Ni3Zn2As (R-3m) by r²SCAN -> energy above hull (E_hull) 108 meV atom⁻¹, energy of cohesion 3.46 eV per atom, N(E_F) 0.60 per eV per atom, unrenormalized Sommerfeld coefficient γ_0 8.52 mJ/(mol K²), density ρ 8.41 g/cm³
CoFe2B2 (P4/mbm, tetragonal) by r²SCAN -> energy above hull (E_hull) 27 meV atom⁻¹, energy of cohesion 5.52 eV per atom, N(E_F) 0.51 per eV per atom, unrenormalized Sommerfeld coefficient γ_0 6.05 mJ/(mol K²), density ρ 7.36 g/cm³
Pt2PdMg3La3 (P-62m, hexagonal) by r²SCAN -> energy above hull (E_hull) 0.0 meV atom⁻¹, energy of cohesion 4.46 eV per atom, N(E_F) 0.75 per eV per atom, unrenormalized Sommerfeld coefficient γ_0 15.93 mJ/(mol K²), density ρ 7.67 g/cm³, E_form (SOC) -0.851 eV per atom
NbZr2Mg (P4/mmm, tetragonal) by r²SCAN -> energy above hull (E_hull) 74 meV atom⁻¹, energy of cohesion 4.82 eV per atom, N(E_F) 0.98 per eV per atom, unrenormalized Sommerfeld coefficient γ_0 9.24 mJ/(mol K²), density ρ 5.81 g/cm³
La10C4I15 (P-1, triclinic) by r2SCAN+rVV10 -> energy above hull (E_hull) 0.0 meV atom⁻¹, energy of cohesion 4.76 eV per atom, N(E_F) 0.19 per eV per atom, unrenormalized Sommerfeld coefficient γ_0 12.8 mJ/(mol K²), density ρ 5.38 g/cm³, E_form (SOC) -1.473 eV per atom
YMgPt2Si2 (P-3m1) by r²SCAN -> energy above hull (E_hull) 29 meV atom⁻¹, energy of cohesion 5.44 eV per atom, N(E_F) 0.36 per eV per atom, unrenormalized Sommerfeld coefficient γ_0 5.04 mJ/(mol K²), density ρ 8.86 g/cm³, E_form (SOC) -1.007 eV per atom
TiIrPtZn (F-43m) by r²SCAN -> energy above hull (E_hull) 103 meV atom⁻¹, energy of cohesion 5.49 eV per atom, N(E_F) 0.77 per eV per atom, unrenormalized Sommerfeld coefficient γ_0 7.28 mJ/(mol K²), density ρ 14.31 g/cm³, E_form (SOC) -0.732 eV per atom
AuMgSr2 (Amm2, orthorhombic) by r²SCAN -> energy above hull (E_hull) 66 meV atom⁻¹, energy of cohesion 2.60 eV per atom, N(E_F) 0.67 per eV per atom, unrenormalized Sommerfeld coefficient γ_0 6.36 mJ/(mol K²), density ρ 4.88 g/cm³, E_form (SOC) -0.423 eV per atom
ScAgSn (P63mc) by r²SCAN -> energy above hull (E_hull) 0.0 meV atom⁻¹, energy of cohesion 3.89 eV per atom, N(E_F) 0.17 per eV per atom, unrenormalized Sommerfeld coefficient γ_0 1.17 mJ/(mol K²), density ρ 6.99 g/cm³, E_form (SOC) -0.501 eV per atom
RuScLa (P4/nmm, tetragonal) by r²SCAN -> energy above hull (E_hull) 48 meV atom⁻¹, energy of cohesion 5.14 eV per atom, N(E_F) 0.68 per eV per atom, unrenormalized Sommerfeld coefficient γ_0 4.83 mJ/(mol K²), density ρ 6.73 g/cm³
RuRhP (F-43m) by r²SCAN -> energy above hull (E_hull) 49 meV atom⁻¹, energy of cohesion 5.65 eV per atom, N(E_F) 0.93 per eV per atom, unrenormalized Sommerfeld coefficient γ_0 6.57 mJ/(mol K²), density ρ 9.33 g/cm³
ZrMgSb2 (P-3m1, trigonal) by r2SCAN+rVV10 -> energy above hull (E_hull) 12 meV atom⁻¹, energy of cohesion 3.98 eV per atom, N(E_F) 0.32 per eV per atom, unrenormalized Sommerfeld coefficient γ_0 3.00 mJ/(mol K²), density ρ 5.89 g/cm³, E_form (SOC) -0.641 eV per atom
Rh2Ni2Zr2HfAs4 (Pm, monoclinic) by r²SCAN -> energy above hull (E_hull) 73 meV atom⁻¹, energy of cohesion 5.38 eV per atom, N(E_F) 0.68 per eV per atom, unrenormalized Sommerfeld coefficient γ_0 17.5 mJ/(mol K²), density ρ 8.88 g/cm³, E_form (SOC) -0.883 eV per atom
AlRuTi (Cmcm, orthorhombic) by r²SCAN -> energy above hull (E_hull) 76 meV atom⁻¹, energy of cohesion 5.53 eV per atom, N(E_F) 0.58 per eV per atom, unrenormalized Sommerfeld coefficient γ_0 4.08 mJ/(mol K²), density ρ 6.64 g/cm³
Pa2ThNa2Te6 (C2/m, monoclinic) by r2SCAN+rVV10 -> energy above hull (E_hull) 62 meV atom⁻¹, energy of cohesion 4.52 eV per atom, N(E_F) 0.60 per eV per atom, unrenormalized Sommerfeld coefficient γ_0 15.4 mJ/(mol K²), density ρ 6.62 g/cm³, E_form (SOC) -1.120 eV per atom
Rh6Nb3Zr (P2_1/m, monoclinic) by r²SCAN -> energy above hull (E_hull) 35 meV atom⁻¹, energy of cohesion 6.33 eV per atom, N(E_F) 0.68 per eV per atom, unrenormalized Sommerfeld coefficient γ_0 15.9 mJ/(mol K²), density ρ 10.53 g/cm³